DFT results

At the BEEF-vdW level, V₅Mn₆Ge (Cmmm) (remark: doubtful: the result may owe much to the strain of another method's geometry) shows a total spin moment of 1.32 μB per formula unit.
According to r²SCAN+U+rVV10, Cs3RbV2Br9 (C2/m) has a total spin moment of 0.00 μB per formula unit.
According to DFT (PBEsol), Co₃Ni₂Cu₂ (C2/m) (remark: another spin order may be lower) has a total spin moment of 5.89 μB per formula unit.
According to r2SCAN meta-GGA, KCd₄P₃ (P4/mmm) has a total spin moment of 0.00 μB per formula unit.
At the DFT (PBE) level, Lu₂BN (Cmcm) shows a total spin moment of 0.00 μB per formula unit.
According to r2SCAN meta-GGA, Mg₂Pd₅CdPb₂ (I4/m) has a total spin moment of 0.00 μB per formula unit.
At the r2SCAN meta-GGA level, CaRh2P (Cmcm) shows a total spin moment of 0.00 μB per formula unit.
At the r²SCAN+rVV10 level, ScBiPo₃ (C2/m) shows a total spin moment of 0.00 μB per formula unit.
At the r²SCAN+rVV10 level, SrCdSiS4 (I-4) shows a total spin moment of 0.00 μB per formula unit.
According to r2SCAN meta-GGA, Ti₈FeAu₃ (P4/mmm) has a total spin moment of 0.00 μB per formula unit.
At the PW91 level, MnFePdNi₅ (Amm2) (remark: another spin order may be lower) shows a total spin moment of 9.77 μB per formula unit.
According to r²SCAN+U, AlVO3 (R3c) has a total spin moment of 2.0 μB per formula unit.
At the r2SCAN meta-GGA level, Mn₃Cu₃GeAs₂ (P4/nmm) shows a total spin moment of 0.00 μB per formula unit.
At the HSE06 hybrid DFT level, RhWO5 (Pmma) (remark: another spin order may be lower) shows a total spin moment of 1.07 μB per formula unit.
At the r2SCAN meta-GGA level, Sc₂MnNi₉ (P4/mmm) shows a total spin moment of 6.73 μB per formula unit.
At the r2SCAN meta-GGA level, Ru₄Cu (P-3m1) shows a total spin moment of 0.00 μB per formula unit.
At the vdW-DF-cx level, SrLaNi₂N₂ (P-4m2) shows a total spin moment of 0.33 μB per formula unit.
At the r2SCAN meta-GGA level, LaTiOSe₂ (C2/m) shows a total spin moment of 0.00 μB per formula unit.
According to DFT-LDA, LuLaCrGa₆ (F-43m) (remark: another spin order may be lower) has a total spin moment of 1.93 μB per formula unit.
At the r²SCAN+rVV10 level, Cu2SiTe2S (Cc) shows a total spin moment of 0.00 μB per formula unit.
At the DFT-LDA level, disodium hexafluoroiridate (Na₂IrF₆) (P-31m) (remark: other calculations of this phase find no net moment) shows a total spin moment of 0.89 μB per formula unit.
According to r2SCAN meta-GGA, Bi₁₅Mg₃₂CrO₇₂ (P3) (remark: the magnetic order is undecided) has a total spin moment of 1.00 μB per formula unit.
At the r²SCAN+rVV10 level, Rb₂BaCl₆ (P-1) shows a total spin moment of 0.00 μB per formula unit.
At the HSE06 hybrid DFT level, Nb₂Cr₂CN₂ (Imm2) (remark: another spin order may be lower) shows a total spin moment of 4.12 μB per formula unit.
According to r²SCAN+rVV10, Cs₂MgBr₄ (Pnma) has a total spin moment of 0.00 μB per formula unit.
At the r2SCAN meta-GGA level, CaNiGe (P4/nmm) shows a total spin moment of 0.00 μB per formula unit.
According to r2SCAN meta-GGA, Li₃Au₃Sn₂ (R3m) has a total spin moment of 0.00 μB per formula unit.
At the HSE06 hybrid DFT level, Y₂Sc₂Tl₂O (I4/mmm) shows a total spin moment of 0.00 μB per formula unit.
According to r2SCAN meta-GGA, bismuth iron chromium oxide (Bi₂FeCrO₆) (P2₁) has a total spin moment of 0.00 μB per formula unit.
At the DFT (PBE) level, Co₃NiPt₄ (Im-3m) (remark: another spin order may be lower) shows a total spin moment of 8.23 μB per formula unit.
According to vdW-DF-C09, La₃TiAl₂O₉ (P4/mmm) (remark: another spin order may be lower) has a total spin moment of 0.67 μB per formula unit.
According to DFT (PBEsol), LaN₂ (Immm) has a total spin moment of 0.00 μB per formula unit.